First-principles data

| formula | symmetry | case | theory | migration barrier E_m for 3D F diffusion by the vacancy mechanism [eV] |
|---|---|---|---|---|
| nickel fluosilicate (NiSiF6) | R-3 | ion: F, by: vacancy, directions: 3 | r²SCAN+U (on a learned potential's structures, which DFT didn't relax again where its forces were small, with any size correction from that potential's own relaxations) | 1.46 |